r²SCAN+rVV10 run on Ta2PdSe2S4 (C2/m, No. 12) finished: average QTAIM atomic volume of Pd = 17.8 Å^3, average QTAIM atomic volume of Ta = 12.1 Å^3, average QTAIM atomic volume of Se = 25.4 Å^3, average QTAIM atomic volume of S = 22.7 Å^3
r2SCAN run on Ca2Au3Ga4Sb (P-4m2, No. 115) finished: average QTAIM atomic volume of Ca = 14.9 Å^3, average QTAIM atomic volume of Au = 28.0 Å^3, average QTAIM atomic volume of Ga = 17.8 Å^3, average QTAIM atomic volume of Sb = 26.9 Å^3
r2SCAN run on BaSrBiMgO6 (F-43m) finished: average QTAIM atomic volume of Ba = 21.9 Å^3, average QTAIM atomic volume of Sr = 17.6 Å^3, average QTAIM atomic volume of Bi = 11.6 Å^3, average QTAIM atomic volume of Mg = 4.5 Å^3, average QTAIM atomic volume of O = 14.2 Å^3
r2SCAN run on Cu15Zn4Si (P4/mmm, No. 123) finished: average QTAIM atomic volume of Cu = 11.8 Å^3, average QTAIM atomic volume of Zn = 11.7 Å^3, average QTAIM atomic volume of Si = 13.2 Å^3
r2SCAN run on ErOsB4 (Pbam) finished: average QTAIM atomic volume of Er = 12.7 Å^3, average QTAIM atomic volume of Os = 15.2 Å^3, average QTAIM atomic volume of B = 8.1 Å^3
r²SCAN+rVV10 run on BaNiO3-type barium zirconium selenide finished: average QTAIM atomic volume of Ba = 29.0 Å^3, average QTAIM atomic volume of Zr = 13.0 Å^3, average QTAIM atomic volume of Se = 33.3 Å^3
r²SCAN+U run on double perovskite Ca2FeSbO6 finished: average QTAIM atomic volume of Ca = 11.4 Å^3, average QTAIM atomic volume of Fe = 7.5 Å^3, average QTAIM atomic volume of Sb = 8.7 Å^3, average QTAIM atomic volume of O = 13.0 Å^3
r2SCAN run on MnPt12Zn3 (P4/mmm) finished: average QTAIM atomic volume of Mn = 9.5 Å^3, average QTAIM atomic volume of Pt = 16.5 Å^3, average QTAIM atomic volume of Zn = 9.7 Å^3
r2SCAN run on ZrTi5Ru6 (Immm, No. 71) finished: average QTAIM atomic volume of Zr = 12.1 Å^3, average QTAIM atomic volume of Ti = 9.3 Å^3, average QTAIM atomic volume of Ru = 20.1 Å^3
r2SCAN run on Ca2YNi9 (R-3m, No. 166) finished: average QTAIM atomic volume of Ca = 12.3 Å^3, average QTAIM atomic volume of Y = 14.3 Å^3, average QTAIM atomic volume of Ni = 14.5 Å^3
r2SCAN run on Mg2(PO4)Cl (Pna2_1, No. 33) finished: average QTAIM atomic volume of Mg = 5.1 Å^3, average QTAIM atomic volume of P = 2.7 Å^3, average QTAIM atomic volume of O = 15.4 Å^3, average QTAIM atomic volume of Cl = 29.8 Å^3
r2SCAN run on Y4Mg7Si6 (C2/m, No. 12) finished: average QTAIM atomic volume of Y = 17.3 Å^3, average QTAIM atomic volume of Mg = 6.9 Å^3, average QTAIM atomic volume of Si = 40.8 Å^3
r2SCAN run on FeZnSb2 (P-3m1, No. 164) finished: average QTAIM atomic volume of Fe = 13.3 Å^3, average QTAIM atomic volume of Zn = 15.1 Å^3, average QTAIM atomic volume of Sb = 27.1 Å^3
r2SCAN run on SrHgCd (P-6m2, No. 187) finished: average QTAIM atomic volume of Sr = 21.0 Å^3, average QTAIM atomic volume of Hg = 35.4 Å^3, average QTAIM atomic volume of Cd = 30.6 Å^3
r2SCAN run on Y2RhZn16 (R3m) finished: average QTAIM atomic volume of Y = 16.3 Å^3, average QTAIM atomic volume of Rh = 18.8 Å^3, average QTAIM atomic volume of Zn = 15.1 Å^3
r2SCAN run on Tc2Ru5Ir (Amm2, No. 38) finished: average QTAIM atomic volume of Tc = 12.9 Å^3, average QTAIM atomic volume of Ru = 13.6 Å^3, average QTAIM atomic volume of Ir = 15.7 Å^3
r²SCAN+U+rVV10 run on Sr2MnBr6 (P2_1/c, No. 14) finished: average QTAIM atomic volume of Sr = 19.2 Å^3, average QTAIM atomic volume of Mn = 12.0 Å^3, average QTAIM atomic volume of Br = 35.8 Å^3
r2SCAN run on Sc2AgAl2 (P4/mbm, No. 127) finished: average QTAIM atomic volume of Sc = 13.0 Å^3, average QTAIM atomic volume of Ag = 30.7 Å^3, average QTAIM atomic volume of Al = 20.7 Å^3
r²SCAN+U run on Sr2CoSnO6 (P4/mmm, No. 123) finished: average QTAIM atomic volume of Sr = 15.9 Å^3, average QTAIM atomic volume of Co = 7.0 Å^3, average QTAIM atomic volume of Sn = 9.1 Å^3, average QTAIM atomic volume of O = 12.7 Å^3
r²SCAN+rVV10 run on Ba8P3NBr4 (R-3m, No. 166) finished: average QTAIM atomic volume of Ba = 29.5 Å^3, average QTAIM atomic volume of P = 41.6 Å^3, average QTAIM atomic volume of N = 26.0 Å^3, average QTAIM atomic volume of Br = 43.1 Å^3
r2SCAN run on Tl2Y4Cu4S9 (C2/m, No. 12) finished: average QTAIM atomic volume of Tl = 28.3 Å^3, average QTAIM atomic volume of Y = 14.2 Å^3, average QTAIM atomic volume of Cu = 13.5 Å^3, average QTAIM atomic volume of S = 26.5 Å^3
r2SCAN run on LaMgIr (Pnma, No. 62) finished: average QTAIM atomic volume of La = 22.4 Å^3, average QTAIM atomic volume of Mg = 7.1 Å^3, average QTAIM atomic volume of Ir = 37.6 Å^3
r2SCAN run on AuGe (Fddd, No. 70) finished: average QTAIM atomic volume of Au = 21.9 Å^3, average QTAIM atomic volume of Ge = 16.1 Å^3
r²SCAN+rVV10 run on LiRhI4 (C2/m, No. 12) finished: average QTAIM atomic volume of Li = 3.9 Å^3, average QTAIM atomic volume of Rh = 16.6 Å^3, average QTAIM atomic volume of I = 39.8 Å^3
r²SCAN+rVV10 run on PuHI2 (R3m, No. 160) finished: average QTAIM atomic volume of Pu = 20.3 Å^3, average QTAIM atomic volume of H = 7.8 Å^3, average QTAIM atomic volume of I = 41.4 Å^3
r2SCAN run on Ca2PdGa5 (Cmcm, No. 63) finished: average QTAIM atomic volume of Ca = 14.1 Å^3, average QTAIM atomic volume of Pd = 28.4 Å^3, average QTAIM atomic volume of Ga = 20.8 Å^3
r2SCAN run on Sc4GePTe2 (P2/m, No. 10) finished: average QTAIM atomic volume of Sc = 11.7 Å^3, average QTAIM atomic volume of Ge = 31.4 Å^3, average QTAIM atomic volume of P = 29.7 Å^3, average QTAIM atomic volume of Te = 36.6 Å^3
r2SCAN run on Tl3PbCd2F9 (P-3m1, No. 164) finished: average QTAIM atomic volume of Tl = 30.5 Å^3, average QTAIM atomic volume of Pb = 21.7 Å^3, average QTAIM atomic volume of Cd = 13.8 Å^3, average QTAIM atomic volume of F = 15.6 Å^3
r²SCAN+rVV10 run on ZnInGaTe2Se2 (P1, No. 1) finished: average QTAIM atomic volume of Zn = 15.9 Å^3, average QTAIM atomic volume of In = 22.4 Å^3, average QTAIM atomic volume of Ga = 16.4 Å^3, average QTAIM atomic volume of Te = 39.8 Å^3, average QTAIM atomic volume of Se = 33.4 Å^3
r2SCAN run on La3Au2Sn2 (C2/m, No. 12) finished: average QTAIM atomic volume of La = 24.6 Å^3, average QTAIM atomic volume of Au = 28.2 Å^3, average QTAIM atomic volume of Sn = 36.9 Å^3
r2SCAN run on V3Co2Ga2 (R-3m, No. 166) finished: average QTAIM atomic volume of V = 11.0 Å^3, average QTAIM atomic volume of Co = 13.6 Å^3, average QTAIM atomic volume of Ga = 14.0 Å^3
r2SCAN run on MgTiIr2 (Fm-3m, No. 225) finished: average QTAIM atomic volume of Mg = 4.6 Å^3, average QTAIM atomic volume of Ti = 8.6 Å^3, average QTAIM atomic volume of Ir = 22.5 Å^3